r2SCAN with HSE06 band edges gives substitutional Li on the Sr site (Li_Sr) in GeO6SrTe [P312, No. 149] (remark: further charges may be stable) an emission FWHM at room temperature for electron capture in charge state 0 of 0.72 eV. r2SCAN+U+rVV10 gives CoTc2O8 [P-3m1] a mn* parallel to the (001) plane of 5.2 m_e and an electron effective mass me* along the c direction of 25 m_e. r2SCAN+U predicts that LaBi8Fe7(BO3)16 [P-1] has a modulus of rigidity (G) of 59 GPa and a Young's modulus E of 153 GPa. DFT-HSE06 predicts that Mo2O23Re2Ta4 [R32, No. 155] has a calculated VBM–CBM gap of 2.9 eV. DFT-r2SCAN predicts that GaY6Zn5 [Cmmm, No. 65] has a small-sphere absorption in water over the 400–700 nm range of 15 μm²/μm³ and a small-sphere absorption in water over the 700–1350 nm range of 5.4 μm²/μm³. DFT-r2SCAN predicts that AuCaIn [P6_3/mmc, No. 194] has a N(EF) of 0.42 per eV per atom. r2SCAN with HSE06 band edges gives Li vacancy in Li6Ho(BO3)3 [P21/c] (site 4e at 0.43 0.0 0.32) (remark: further charges may be stable) an emission FWHM at room temperature for electron capture in charge state 0 of 0.94 eV. HISS predicts that V4CoSe8 [C2/m] has a largest single-site spin moment (m_max) of 1.867 μB.